We ran r²SCAN on Sc6CoRu5 (Immm) and found that its magnetic moment is 0.00 μB/formula unit.

We ran r²SCAN on MgBeGa (Pnma) and found that its total spin moment is 0.00 μB/formula unit.